Simulation summary

InRbTeSe [Fmmm] / r2SCAN+rVV10 / total magnetic moment 0.00 μB per formula unit
strontium nickelate [C2/m] / r2SCAN+U (remark: the magnetic order is undecided) / total magnetic moment 0.00 μB per formula unit
defect chalcopyrite cobalt thiogallate / r2SCAN meta-GGA / total magnetic moment 0.00 μB per formula unit
chalcopyrite CuBSe2 / r2SCAN+rVV10 / total magnetic moment 0.00 μB per formula unit